Computed values

Q: What does DFT-PBEsol give for MgV$_2$S$_6$ in C2/m?
A: The cell volume V is 398.7 Å³ and the number of atoms in the cell is 18.

Q: What does DFT-r2SCAN give for CsRbPdSi$_2$ in P3m1?
A: The cell volume (5 atoms) is 215.7 Å³.